| crystal | space group | theory | tuned short-range Fock exchange fraction α [%] | mean-square spread of the Wannier orbital chosen for optimal tuning [Å²] |
|---|---|---|---|---|
| Zn2H2O | I-4m2 | an optimally tuned hybrid (PBE-based) | 25.9 | 0.98 |
| Cd1 Cu2 S4 Si1 | No. 31 | an optimally tuned hybrid (PBE-based) | 26.2 | 3.53 |